When V4WMn3 (space group P4/mmm) is calculated with r2SCAN, the energy above the convex hull is 23 meV/atom, the cohesive energy per atom is 4.71 eV/atom, the density of states at the Fermi level is 0.42 per eV per atom, the bare Sommerfeld coefficient is 8.00 mJ/(mol K²), the ρ_calc is 8.45 g/cm3 and the spin-orbit-corrected formation energy per atom is -0.163 eV/atom.

We ran r²SCAN+rVV10 on Sc2HI3 (space group #12) and found that its energy above the convex hull is 36 meV/atom, its cohesive energy per atom is 3.66 eV/atom, its density of states at the Fermi level is 0.21 per eV per atom, its bare Sommerfeld coefficient is 2.94 mJ/(mol K²), its ρ_calc is 4.56 g/cm3 and its spin-orbit-corrected formation energy per atom is -1.126 eV/atom.

When Mg5Hg3 (P63/mcm) is measured, the formation enthalpy is -217 kJ/mol for Mg5Hg3 (298 K, Knudsen effusion mass spectrometry). When ordered Mg0.625Hg0.375 (space group #193) is calculated with r2SCAN, the energy above the convex hull is 0.0 meV/atom, the cohesive energy per atom is 1.47 eV/atom, the density of states at the Fermi level is 0.26 per eV per atom, the bare Sommerfeld coefficient is 0.62 mJ/(mol K²), the ρ_calc is 6.96 g/cm3 and the spin-orbit-corrected formation energy per atom is -0.281 eV/atom.

When Ca3Ga4Ge2 (space group #189) is calculated with r2SCAN, the energy above the convex hull is 76 meV/atom, the cohesive energy per atom is 3.36 eV/atom, the density of states at the Fermi level is 0.36 per eV per atom, the bare Sommerfeld coefficient is 7.56 mJ/(mol K²) and the ρ_calc is 4.73 g/cm3.

When Ni6Zn5Al (space group #10) is calculated with r2SCAN, the energy above the convex hull is 0.0 meV/atom, the cohesive energy per atom is 3.56 eV/atom, the density of states at the Fermi level is 0.29 per eV per atom, the bare Sommerfeld coefficient is 8.2 mJ/(mol K²) and the ρ_calc is 8.43 g/cm3.

When Cs4Ag3SrF12 (space group Im-3m) is calculated with r2SCAN, the energy above the convex hull is 41 meV/atom, the cohesive energy per atom is 3.64 eV/atom, the density of states at the Fermi level is 0.12 per eV per atom, the bare Sommerfeld coefficient is 5.6 mJ/(mol K²) and the ρ_calc is 5.28 g/cm3.

When Cu4P (space group #121) is calculated with r2SCAN, the energy above the convex hull is 86 meV/atom, the cohesive energy per atom is 3.78 eV/atom, the density of states at the Fermi level is 0.19 per eV per atom, the bare Sommerfeld coefficient is 2.20 mJ/(mol K²) and the ρ_calc is 7.37 g/cm3.

When La3Co2Zn4 (space group #12) is calculated with r2SCAN, the energy above the convex hull is 116 meV/atom, the cohesive energy per atom is 3.18 eV/atom, the density of states at the Fermi level is 0.56 per eV per atom, the bare Sommerfeld coefficient is 11.88 mJ/(mol K²) and the ρ_calc is 6.70 g/cm3.

We ran r2SCAN on Na2Cu2MnSe4 (space group #12) and found that its energy above the convex hull is 18 meV/atom, its cohesive energy per atom is 3.33 eV/atom, its density of states at the Fermi level is 0.51 per eV per atom, its bare Sommerfeld coefficient is 10.89 mJ/(mol K²) and its ρ_calc is 4.96 g/cm3.

When Y3CBi (space group #127) is calculated with r2SCAN, the energy above the convex hull is 19 meV/atom, the cohesive energy per atom is 5.14 eV/atom, the density of states at the Fermi level is 0.61 per eV per atom, the bare Sommerfeld coefficient is 7.15 mJ/(mol K²), the ρ_calc is 6.82 g/cm3 and the spin-orbit-corrected formation energy per atom is -0.664 eV/atom.

We ran r2SCAN on Sc3Ga3Al (space group #12) and found that its energy above the convex hull is 37 meV/atom, its cohesive energy per atom is 4.09 eV/atom, its density of states at the Fermi level is 0.52 per eV per atom, its bare Sommerfeld coefficient is 8.61 mJ/(mol K²) and its ρ_calc is 4.60 g/cm3.

When NaInPb (space group #129) is calculated with r2SCAN, the energy above the convex hull is 19 meV/atom, the cohesive energy per atom is 2.31 eV/atom, the density of states at the Fermi level is 0.21 per eV per atom, the bare Sommerfeld coefficient is 1.47 mJ/(mol K²), the ρ_calc is 6.34 g/cm3 and the spin-orbit-corrected formation energy per atom is -0.236 eV/atom.